Calculated properties

Rb2LiCoBr6 (P-3m1)
functional: r2SCAN+U+rVV10
net magnetic moment μ: 0.00 μB/atom

H3 Ir1 Sc1 (P4/mbm, no. 127)
functional: r2SCAN
net magnetic moment μ: 0.00 μB/atom

Al1 Ga3 Ti5 (P63/mcm, no. 193)
functional: r2SCAN
net magnetic moment μ: 0.00 μB/atom

columbite-type NiV2O6 (Pbcn, no. 60)
functional: r2SCAN+U
remark: the magnetic order is undecided
net magnetic moment μ: 0.22 μB/atom

B1 Cr3 O6 (Pnma, no. 62)
functional: r2SCAN
remark: the magnetic order is undecided
net magnetic moment μ: 0.00 μB/atom

Al1 Mn2 W1 (P4/mmm, no. 123)
functional: rSCAN
remark: doubtful
net magnetic moment μ: 1.29 μB/atom

Cl4 Eu1 Rb2 (I4/mmm, no. 139)
functional: r2SCAN+rVV10
net magnetic moment μ: 1.00 μB/atom

Ho8Th (I4/mmm)
functional: r2SCAN
remark: 4f moments left out
net magnetic moment μ: 0.00 μB/atom

Co1 Te6 V2 (C2/m, no. 12)
functional: r2SCAN+rVV10
net magnetic moment μ: 0.00 μB/atom

Ag3 Cl8 Ru1 (R-3m, no. 166)
functional: r2SCAN+rVV10
net magnetic moment μ: 0.00 μB/atom

Nb1 O12 Rb2 U3 (C2/m, no. 12)
functional: r2SCAN+U
net magnetic moment μ: 0.00 μB/atom

N5 V6 (Cmmm, no. 65)
functional: r2SCAN
remark: the magnetic order is undecided
net magnetic moment μ: 0.08 μB/atom